Simulation summary

orthorhombic Ba₄GeTe₂ [Pbam] by r²SCAN+rVV10 => shear modulus 13 GPa, E 34 GPa
BaSiSe3 [C2/m] by r²SCAN+rVV10 => shear modulus 14.3 GPa, E 37.4 GPa, Poisson coefficient 0.31, mass per unit volume 4.72 g/cm3, bulk modulus (K) 30.7 GPa, A^U 0.93
rhombohedral YCoIr₂Ga₄ [R3̄m] by DFT (r2SCAN) => shear modulus 53.2 GPa, E 141 GPa, Poisson coefficient 0.32, mass per unit volume 10.5 g/cm3, bulk modulus (K) 128 GPa, A^U 2.4
Li4Ca3Ge2N6 [C2/m] by r²SCAN+rVV10 => shear modulus 84 GPa, E 197 GPa
tetragonal SrTe₂ [I4/mcm] by r²SCAN+rVV10 => shear modulus 22.7 GPa, E 56.5 GPa, Poisson coefficient 0.25, mass per unit volume 5.51 g/cm3, bulk modulus (K) 36.4 GPa, A^U 0.98
Ag2CdP2S6 [C2/c] by r²SCAN+rVV10 => shear modulus 15.8 GPa, E 42.0 GPa, Poisson coefficient 0.33, mass per unit volume 4.11 g/cm3, bulk modulus (K) 34.5 GPa, A^U 3.6
tetragonal aluminium tantalate [I4₁md] by DFT (r2SCAN) => shear modulus 129 GPa, E 328 GPa, Poisson coefficient 0.27, mass per unit volume 7.30 g/cm3, bulk modulus (K) 236 GPa, A^U 0.84; vs expt.: AlTaO4 (alumotantite, Pbcn): density 7.47 g/cm³
triclinic Rb₂CdCr₂O₈·2H₂O [P1̄] by DFT (r2SCAN) => shear modulus 12.6 GPa, E 33.6 GPa, Poisson coefficient 0.33, mass per unit volume 3.48 g/cm3, bulk modulus (K) 30.7 GPa, A^U 1.7
rhombohedral HgCoS₂ [R3m] by DFT (r2SCAN) => shear modulus 22 GPa, E 58 GPa
tetragonal Zr₂Pt₉Ga [P4/mmm] by DFT (r2SCAN) => shear modulus 91.5 GPa, E 243 GPa, Poisson coefficient 0.33, mass per unit volume 17.5 g/cm3, bulk modulus (K) 238 GPa, A^U 0.38
hexagonal ordered Rb₀.₅K₀.₅Te [P6̄2m] by r²SCAN+rVV10 => shear modulus 6.9 GPa, E 18.0 GPa, Poisson coefficient 0.30, mass per unit volume 3.55 g/cm3, bulk modulus (K) 14.9 GPa, A^U 0.25
tetragonal MoRhPdPt [P4mm] by DFT (r2SCAN) => shear modulus 108 GPa, E 282 GPa, Poisson coefficient 0.31, mass per unit volume 14 g/cm3, bulk modulus (K) 242 GPa, A^U 0.47
NbMnRuZn [F-43m] by DFT (r2SCAN) => shear modulus 59.3 GPa, E 159 GPa, Poisson coefficient 0.34, mass per unit volume 8.94 g/cm3, bulk modulus (K) 169 GPa, A^U 3.3
cubic Ca₃ErO₄ [Pm3̄m] by DFT (r2SCAN) => shear modulus 91 GPa, E 224 GPa
monoclinic Mg₂InSbN₄ [Pc] by DFT (r2SCAN) => shear modulus 64 GPa, E 164 GPa
(H3O)NO3 [Pna21] by r²SCAN+rVV10 => shear modulus 9.9 GPa, E 25.0 GPa, Poisson coefficient 0.26, mass per unit volume 1.94 g/cm3, bulk modulus (K) 16.9 GPa, A^U 2.9; vs expt.: density 1.764 g/cm³ (solid, 194 K)
trigonal Ra₃Si₆O₉N₄ [P3] by DFT (r2SCAN) => shear modulus 55 GPa, E 139 GPa
C6H20FeN14O8 [P-1] by r²SCAN+rVV10 => shear modulus 9.4 GPa, E 24.9 GPa, Poisson coefficient 0.33, mass per unit volume 1.77 g/cm3, bulk modulus (K) 18.1 GPa, A^U 5.5
tetragonal Fe₃Ni₄H [I4mm] by DFT (r2SCAN) => shear modulus 87 GPa, E 227 GPa
orthorhombic Na₃CdBiO [Cmcm] by r²SCAN+rVV10 => shear modulus 14 GPa, E 37 GPa
tetragonal Nb₅Bi₄ [I4/m] by DFT (r2SCAN) => shear modulus 33.2 GPa, E 88.0 GPa, Poisson coefficient 0.32, mass per unit volume 10.5 g/cm3, bulk modulus (K) 82.9 GPa, A^U 9.4
tetragonal ZrRu₂IrB [P4/mmm] by DFT (r2SCAN) => shear modulus 163 GPa, E 406 GPa, Poisson coefficient 0.24, mass per unit volume 11.9 g/cm3, bulk modulus (K) 264 GPa, A^U 0.25
tetragonal NbIr [P4/mmm] by DFT (r2SCAN) => shear modulus 110 GPa, E 291 GPa; vs expt.: Young's modulus 268 GPa (L1_0)
cubic Sc₂OsRh [Fm3̄m] by DFT (PBEsol) => shear modulus 76 GPa, E 198 GPa